Computed values

| formula | space group | system | method | remark | result |
|---|---|---|---|---|---|
| Ta3AsP2 | P-6m2 | (11-20) surface, film 6.6 angstroms in thickness | DFT (r2SCAN) | - | average nearest-neighbour interatomic distance 2.480 Å; film thickness t from the outermost nuclear positions 5.748 Å; separation of the closest pair of atoms 2.436 Å |
| wurtzite ZnTe | P63mc | +1.5% uniaxial strain along [11-20], other dimensions held | DFT (r2SCAN) | - | average nearest-neighbour interatomic distance 2.655 Å; min. Zn–1NN distance 2.655 Å; distance from Zn to its farthest first-shell neighbor 2.664 Å |
| SrVO3 | P21/m | (010) surface, 5.9 Å film | hybrid DFT (HSE06) | - | average nearest-neighbour interatomic distance 1.888 Å; film thickness t from the outermost nuclear positions 4.473 Å; separation of the closest pair of atoms 1.688 Å |
| ordered Al0.6In0.4P0.4Sb0.6 | Cm | fixed Al3In2As2Sb3 cell | DFT (r2SCAN) | - | average nearest-neighbour interatomic distance 2.529 Å; average of the 4 shortest interatomic distances from the P site 2.542 Å |
| YCo2Si2 | I4/mmm | fixed YAu2Si2 cell | DFT (r2SCAN) | - | average nearest-neighbour interatomic distance 2.544 Å; average of the 4 shortest interatomic distances from the Co site 2.350 Å |
| Ba3Sc2Bi4 | C2/m | biaxially strained by +1.5% in the (100) plane, cell otherwise fixed | DFT (r2SCAN) | - | average nearest-neighbour interatomic distance 3.088 Å; min. Sc–1NN distance 2.817 Å; distance from Sc to its farthest first-shell neighbor 3.030 Å |
| CsKHgO2 | I4mm | - | hybrid DFT (HSE06) | doubtful: two programs disagree under PBEsol | average nearest-neighbour interatomic distance 2.304 Å |
| Zr2TiAu | P4/mmm | biaxially strained by +1.6% in the (100) plane, cell otherwise fixed | DFT (r2SCAN) | - | average nearest-neighbour interatomic distance 3.033 Å; min. Au–1NN distance 3.025 Å; distance from Au to its farthest first-shell neighbor 3.200 Å |
| L12 Fe3Ge | - | (111) surface, film 4.2 angstroms in thickness | DFT-PBEsol | - | average nearest-neighbour interatomic distance 2.449 Å; film thickness t from the outermost nuclear positions 2.531 Å; separation of the closest pair of atoms 2.411 Å |
| VRe7 | P4/mmm | fixed VW7 cell | DFT (r2SCAN) | - | average nearest-neighbour interatomic distance 2.706 Å; average of the 8 shortest interatomic distances from the Re site 2.731 Å |
| NbSn4S6Se4 | P3m1 | +3.6% shear strain between [11-20] and [1-100] | r2SCAN+D3(BJ) | - | average nearest-neighbour interatomic distance 2.576 Å; min. Nb–1NN distance 2.516 Å; distance from Nb to its farthest first-shell neighbor 2.683 Å |
| Co3Pt2Ni4 | C2/m | (100) surface, film 11.4 angstroms in thickness | DFT-PBEsol | - | average nearest-neighbour interatomic distance 2.440 Å; film thickness t from the outermost nuclear positions 10.08 Å; separation of the closest pair of atoms 2.287 Å |
| MnAu5 | Pmmn | +2.4% biaxial strain in the (100) plane, other dimensions held | DFT-PBEsol | - | average nearest-neighbour interatomic distance 2.838 Å; min. Mn–1NN distance 2.831 Å; distance from Mn to its farthest first-shell neighbor 3.022 Å |
| Hf2Au3Cu | P4mm | (110) surface, 9.8 Å film | DFT (r2SCAN) | - | average nearest-neighbour interatomic distance 2.773 Å; film thickness t from the outermost nuclear positions 7.563 Å; separation of the closest pair of atoms 2.684 Å |
| Mo2AlC | R3m | (11-20) surface, film 6.0 angstroms in thickness | DFT (r2SCAN) | - | average nearest-neighbour interatomic distance 2.189 Å; film thickness t from the outermost nuclear positions 4.805 Å; separation of the closest pair of atoms 1.975 Å |
| CsAuF6 | R-3 | (11-20) surface, film 8.0 angstroms in thickness | DFT (r2SCAN) | - | average nearest-neighbour interatomic distance 2.053 Å; film thickness t from the outermost nuclear positions 6.903 Å; separation of the closest pair of atoms 1.903 Å |